Calculated properties

Calculations on FePt4Pd4 (I4/mmm) with EAM (force field) yield a volume of the conventional unit cell of 257.1 Å³ and a number of atoms in the cell of 18.
Calculations on ZrCd3 (I4/mmm) with PBEsol yield a volume of the conventional unit cell of 326.8 Å³ and a number of atoms in the cell of 16.
Calculations on Y2Th6C (I4/mmm) with r2SCAN+rVV10 yield a volume of the conventional unit cell (Z = 2) of 532.1 Å³ and a volume per atom of 29.56 Å³.
Calculations on Pb3Si7 (R3m) with PET-MAD-S 1.6 (machine-learned potential) yield a volume of the conventional unit cell (hexagonal axes, 30 atoms) of 779.6 Å³.
Calculations on rock-salt sodium bromide with RPBE yield a volume of the conventional unit cell of 238.3 Å³ and a number of formula units Z of 4.
Calculations on rock-salt YSb (Fm-3m) with r2SCAN yield a volume of the conventional unit cell of 239.5 Å³ and a number of formula units Z of 4.
With PBEsol, we obtain for HgBeZn2S2Se2 (P2) a volume of the conventional unit cell (8 atoms) of 165.4 Å³.
Calculations on TiGe3N4O2 (P1) with MACE-MPA-0 (machine-learned potential) yield a volume of the conventional unit cell (Z = 1) of 147.1 Å³.
With MACE-MPA-0 (machine-learned potential), we obtain for ZrPtNi4 (F-43m) a volume of the conventional unit cell of 316.1 Å³ and a number of formula units Z of 4.
Calculations on Ba2Sr2Ti2Se5S3 (P1) with r2SCAN yield a volume of the conventional unit cell of 414.0 Å³ and a number of formula units Z of 1.
With rev-vdW-DF2, we obtain for ferrous selenide (Cmme) a volume of the conventional unit cell (8 atoms) of 146.7 Å³.
With r2SCAN, we obtain for Cu48Sn15Sb (Fmm2) a volume of the conventional unit cell (256 atoms) of 3602 Å³ and a volume per atom of 14.07 Å³.
Calculations on InAlN2 (R3m) with revPBE yield a volume of the conventional unit cell (hexagonal axes, 12 atoms) of 161.5 Å³.
With PBEsol, we obtain for In5As2Sb3 (Immm) a volume of the conventional unit cell (20 atoms) of 510.2 Å³ and a volume per atom of 25.51 Å³.
Calculations on Ge4SnSi2C (Pm) with MACE-MPA-0 (machine-learned potential) (remark: doubtful: it relaxed to a cell whose proportions differ from the given one's by over 8%) yield a volume of the conventional unit cell (8 atoms) of 162.4 Å³ and a volume per atom of 20.30 Å³.
Calculations on FePtAgNi5 (P4/mmm) with PBEsol yield a volume of the conventional unit cell (8 atoms) of 95.46 Å³ and a volume per atom of 11.93 Å³.
Calculations on Ti2MoRuN4 (P-6m2) with PBEsol yield a volume of the conventional unit cell of 77.17 Å³ and a number of formula units Z of 1.
With HSE06, we obtain for Mn2Co4Al3In3 (I4/mmm) (remark: doubtful) a volume of the conventional unit cell (24 atoms) of 370.9 Å³.
Calculations on Sr2OTe (P4/nmm) with MACE-MPA-0 (machine-learned potential) yield a volume of the conventional unit cell of 222.2 Å³ and a number of formula units Z of 2.
With PBE, we obtain for AuPdSn2 (P-3m1) a volume of the conventional unit cell (Z = 1) of 87.94 Å³ and a volume per atom of 21.99 Å³.
With BEEF-vdW, we obtain for V6CuCo (Pm-3) a volume of the conventional unit cell of 102.8 Å³ and a number of formula units Z of 1.
Calculations on La2PbHfO6 (R-3) with PBE+U yield a volume of the conventional unit cell (hexagonal axes) of 500.0 Å³, a number of formula units Z of 3 and a volume per atom of 16.67 Å³.
With GFN1-xTB (tight binding), we obtain for ZrS2 (I41/amd) (remark: doubtful: it relaxed to a cell whose proportions differ from the given one's by over 8%) a volume of the conventional unit cell (12 atoms) of 287.7 Å³.
Calculations on Mg4CdS5 (R3m) with MACE-MPA-0 (machine-learned potential) yield a volume of the conventional unit cell (hexagonal axes) of 714.7 Å³, a number of formula units Z of 3 and a volume per atom of 23.82 Å³.
Calculations on Sc2ZrZn5 (Amm2) with r2SCAN yield a volume of the conventional unit cell (16 atoms) of 276.3 Å³.
Calculations on Na2CuBr3 (P-3m1) with PBE+D3(BJ) yield a volume of the conventional unit cell of 138.9 Å³ and a number of atoms in the cell of 6.
Calculations on Sr2In2Al (C2/m) with r2SCAN+rVV10 yield a volume of the conventional unit cell of 607.9 Å³ and a number of formula units Z of 4.
With r2SCAN, we obtain for spinel CuNi2S4 a volume of the conventional unit cell (Z = 8) of 869.7 Å³.
With r2SCAN, we obtain for Ta4MoVC6 (C2/m) a volume of the conventional unit cell of 256.5 Å³, a number of formula units Z of 2 and a volume per atom of 10.69 Å³.
Calculations on NaCl-type thulium monoantimonide with MACE-MPA-0 (machine-learned potential) yield a volume of the conventional unit cell (8 atoms) of 231.6 Å³ and a volume per atom of 28.94 Å³.
With r2SCAN+rVV10, we obtain for Cs2Ag2PaTe4 (C222) a volume of the conventional unit cell (18 atoms) of 687.2 Å³.
Calculations on Mg2SnSiAs4 (I-4) with r2SCAN yield a volume of the conventional unit cell of 407.7 Å³ and a number of atoms in the cell of 16.